Calculated properties

BaFe2(PO4)2 (P1), O 1s core level, reference: IrO2, in space group 136 by DFT-r2SCAN -> core-electron binding energy (CEBE) measured from the VB top 531.84 eV, core-electron binding energy shift (ΔCEBE) 1.84 eV, ΔBE (initial-state contribution) -0.52 eV, final-state relaxation component of ΔBE 2.35 eV
Mg3Nb6O11 (P-3m1), Nb 3d core level, reference: niobium, in space group 229 by DFT-r2SCAN -> core-electron binding energy (CEBE) measured from the VB top 204.29 eV, ΔBE (initial-state contribution) 1.28 eV